Task: estimate the DFT-PBEsol result for K2NiF4-type calcium orthogermanate (+1.5% [110] uniaxial strain).
Answer: energy relative to the unstrained cell 1.663 meV/atom and uniaxial stress, positive in tension 3.035 GPa

Task: estimate the DFT-PBEsol result for MgZr$_3$N (Pmmm, No. 47) (4 GPa).
Answer: lowest optical phonon at the zone centre (negative if imaginary) 134.2 cm⁻¹

Q: What does r²SCAN+rVV10 with HSE06 band edges give for copper indium sulfide (110) (I-42d)/yttrium fluoride (010) (Pnma)?
A: The valence offset (film less substrate) is 5.30 eV and the conduction offset (film less substrate) is -3.83 eV.

Task: estimate the DFT (r2SCAN) result for LaCuP (P63/mmc) (remark: without LO-TO splitting).
Answer: highest zone-center phonon frequency 303 cm-1

Q: What does DFT (r2SCAN) give for Fe$_5$Ni$_4$ (I4/mmm, No. 139)?
A: The mean Bader basin volume (Fe) is 11.1 Å³ and the mean Bader basin volume (Ni) is 11.6 Å³.

Task: estimate the DFT (r2SCAN) result for CaAu6Ga (P4/mmm).
Answer: formation energy -0.33 eV/atom

Q: What does DFT (r2SCAN) give for CsCl-type ZrOs?
A: The unscreened plasma energy of free electrons is 4.82 eV, the lowest plasmon is 14.00 eV, the sunlight absorbed by an opaque piece is 47 %, the daylight through a 10 nm film is 14 % and the mean interband ε2 from 800 to 2500 nm is 13.

Task: estimate the r²SCAN+rVV10 result for CaIn2As2 (P63/mmc).
Answer: bulk over shear modulus 1.60, longitudinal sound speed 4.39 km/s, transverse sound speed 2.56 km/s, mean sound speed 2.84 km/s, Debye temperature 284 K and minimum lattice thermal conductivity 0.60 W/(m K)

Q: What does DFT (r2SCAN) give for RbBa$_3$SbO$_6$ (R-3c, No. 167)?
A: The distance to the next valence band is 0.00 eV.

Q: What does r²SCAN with HSE06 band edges give for MoNi$_3$/O-terminated diamond(001) (remark: this method failed its lab check)?
A: The electron barrier is 2.68 eV and the hole barrier is 2.61 eV.

Q: What does DFT (r2SCAN) give for ordered Cd$_{0.25}$Zn$_{0.75}$S$_{0.75}$Te$_{0.25}$ (P3m1, No. 156) (+0.75% [1-100] uniaxial strain)?
A: The lowest optical phonon at the zone centre (negative if imaginary) is 39.49 cm⁻¹.

Task: estimate the DFT-PBEsol result for BeCd$_4$S$_5$ (I-4, No. 82) (2 GPa).
Answer: lowest optical phonon at the zone centre (negative if imaginary) 60.55 cm⁻¹, mean electronic relative permittivity 6.207, long-wavelength refractive index (mean over directions) 2.491 and birefringence (extraordinary less ordinary index) 0.010

Q: What does DFT (r2SCAN) give for antiperovskite Fe$_3$SnC(110) surface (terminated by half a plane of Fe, with FeSnC beneath)?
A: The tensile surface stress averaged over directions is 0.7 N/m.

Task: estimate the r²SCAN+rVV10 result for hafnium oxynitride glass (HfO$_{0.8}$N$_{0.8}$) (remark: a learned potential made the glass).
Answer: Cahill-Pohl minimum thermal conductivity at 300 K 0.89 W/(m K), Cahill-Pohl minimum thermal conductivity at high temperature 0.99 W/(m K), longitudinal speed of sound 4.78 km/s and transverse speed of sound 2.48 km/s

Task: estimate the r²SCAN+rVV10 result for C$_{14}$H$_{12}$ClCoN$_{11}$ (P2$_1$, No. 4).
Answer: elastic constant (C44) 8.4 GPa, elastic constant (C55) 18.2 GPa, elastic constant (C66) 4.9 GPa, elastic constant (C15) -19.8 GPa, elastic constant (C25) 2.6 GPa and elastic constant (C35) -9.3 GPa

Task: estimate the DFT (r2SCAN) result for CrCoIr$_2$ (Pmm2, No. 25).
Answer: states at the Fermi level 0.73 per eV per atom

Task: estimate the GFN1-xTB (tight binding) result for WRh7 (Fm-3m).
Answer: lowest optical phonon at the zone centre (negative if imaginary) 93.62 cm⁻¹

Task: estimate the r²SCAN+rVV10 result for tantalum nitride (11-20) (P-62m) on a CaCd$_2$Sb$_2$(10-11) (P-3m1) substrate.
Answer: shortest distance across 2.34 Å

Q: What does DFT (r2SCAN) give for an atomically thin sheet of LuScS$_2$Br$_2$?
A: The theoretical widest gap near the Fermi level is 2.634 eV and the theoretical gap between filled and empty levels is 2.634 eV.

Task: estimate the DFT (r2SCAN) result for Mg$_2$In$_3$Sn$_3$(112) surface (Pmmm, No. 47) (Mg$_2$In$_3$Sn$_3$-terminated, with Mg$_2$In$_3$Sn$_3$ beneath).
Answer: tensile surface stress averaged over directions 1.0 N/m

Q: What does r²SCAN+rVV10 give for Nb2Se9 (P-1)?
A: The rms displacement along one axis at 0 K (Nb) is 0.036 Å and the rms displacement along one axis at 0 K (Se) is 0.047 Å.

Task: estimate the DFT-PBEsol result for HfZr$_2$Au (P4/mmm, No. 123).
Answer: bulk modulus 125 GPa

Task: estimate the DFT-PBEsol result for ordered Mg$_{0.5}$Hg$_{0.5}$S (R3m, No. 160) (3 GPa).
Answer: theoretical smallest direct gap 0.797 eV

Q: What does DFT (r2SCAN) give for NiRh$_4$ZnGa$_2$ (P4/mmm, No. 123)?
A: The interband ε2 (0.5 eV) is 27, the interband ε2 (0.75 eV) is 26, the interband ε2 (1 eV) is 41, the interband ε2 (1.25 eV) is 33, the interband ε2 (1.5 eV) is 30 and the interband ε2 (2 eV) is 24.